First-principles data

| compound | space group | case | measured | functional | remark | result |
|---|---|---|---|---|---|---|
| Ga2AsSb | Pmn21 | Zn substituting for Ga (site 3 of 4), 1 in 16 | undoped GaAs0.5Sb0.5 (alloy, F-43m): band gap 0.81 eV | DFT-HSE06 | - | computed widest band gap in the vicinity of the Fermi level 0.306 eV; computed highest occupied to lowest unoccupied eigenvalue gap 0.000 eV |
| Al1 Au8 In2 | #71 | - | - | DFT-r2SCAN | - | per-atom electron population of the occupied Al(3p) states 2.6; band center ε_3p − EF of occupied Al states -4.41 eV |
| As4 Hf1 Ni2 Pd2 Ti1 Zr1 | #6 | - | - | HSE06 + spin-orbit coupling | - | σ/τ in the direction of maximum conductivity at zero doping and T = 300 K 26 ×10¹⁸ per Ω m s; σ/τ in the direction of maximum conductivity at zero doping and T = 600 K 30 ×10¹⁸ per Ω m s; σ/τ in the direction of maximum conductivity at zero doping and T = 900 K 35 ×10¹⁸ per Ω m s; second-largest eigenvalue of the σ/τ tensor at zero doping and 300 K 15 ×10¹⁸ per Ω m s; second-largest eigenvalue of the σ/τ tensor at zero doping and 600 K 18 ×10¹⁸ per Ω m s; second-largest eigenvalue of the σ/τ tensor at zero doping and 900 K 21 ×10¹⁸ per Ω m s |
| film of AlB2-type YSi₂(10-10) on orthorhombic CaCl₂(100) | - | - | - | r2SCAN+rVV10 | this method failed a lab check: work of separation | ideal work of separation (W_sep) 0.343 J/m2 |
| DyGa | Cmcm | - | - | DFT-r2SCAN | - | electronic DOS at the Fermi energy 0.55 per eV per atom |
| Al1 Ga3 N1 Sb3 | #25 | - | - | DFT-PBEsol | - | mean density of states in a window of roughly ±0.4 eV centred on EF 0.164 states/eV per atom |
| Cr1 Ir1 Ni1 V1 | #47 | - | - | DFT-r2SCAN | - | shear modulus of elasticity 111 GPa; Young's modulus 283 GPa; Poisson's ratio (μ) 0.27; ρ_calc 11.7 g/cm³; bulk modulus under hydrostatic loading 207 GPa; universal elastic anisotropy index 1.1 |
| Bi1 Se6 Sn3 | #11 | - | - | r2SCAN+rVV10 | - | shear modulus of elasticity 14.4 GPa; Young's modulus 37.5 GPa; Poisson's ratio (μ) 0.30; ρ_calc 6.25 g/cm³; bulk modulus under hydrostatic loading 29.3 GPa; universal elastic anisotropy index 2.8 |
| Au1 Ni3 P8 | #148 | - | - | DFT-r2SCAN | - | volume-normalized absorption cross section of a small nanosphere in water (400–700 nm) 6.6 μm²/μm³; volume-normalized absorption cross section of a small nanosphere in water (700–1350 nm) 2.2 μm²/μm³ |
| W2Se3S | P-6m2 | - | - | HSE06 + spin-orbit coupling | - | intrinsic conductivity normalised by the relaxation time τ at 600 K 0.0037 ×10¹⁸ per Ω m s; intrinsic conductivity normalised by the relaxation time τ at 900 K 0.072 ×10¹⁸ per Ω m s |
| O4 Rh1 Ta1 | #109 | - | - | DFT-r2SCAN | - | wavenumber of the most intense Raman band 808 cm-1; percentage of the total Raman spectral area in the strongest line 34; scattering efficiency per unit path length and solid angle of the strongest Raman peak 1900 ×10⁻⁹ per cm per sr; combined scattering efficiency of all Raman-active modes 5700 ×10⁻⁹ per cm per sr; average electronic permittivity εel 7.58 |
| Mn2 Ni1 P2 V1(102) | #26 | P-terminated, with V beneath | - | DFT-r2SCAN | - | WF 4.37 eV |
| Ag2 Cu7 | #139 | - | - | DFT-r2SCAN | - | nearest-neighbour spacing d(Cu–Cu) 2.47 Å; nearest-neighbour bond length d(Cu–Ag) 2.71 Å |
| Ca3 Sr1 Te4 | #65 | - | - | r2SCAN + spin-orbit coupling | - | intrinsic conductivity normalised by the relaxation time τ at 900 K 0.00024 ×10¹⁸ per Ω m s |
| La3RuPd2 | Cmmm | - | - | DFT-r2SCAN | - | L* (CIELAB colour) 80; CIELAB red-green coordinate a* 0.00; b* value 6; chroma in the CIE L*a*b* colour space 6 |
| Au1 In1 Mg1 Pt1 | #216 | - | - | DFT-r2SCAN | - | formation energy from the elements -0.56 eV atom⁻¹ |